Computed values

[r2SCAN+U, by a search for non-collinear orders] CaMn(PO4)2 (C2/m): total magnetic moment allowing for noncollinear order = 0.00 μB per formula unit
[r2SCAN+U, by a search for non-collinear orders] Cu3TcO4 (P-43m): total magnetic moment allowing for noncollinear order = 0.00 μB per formula unit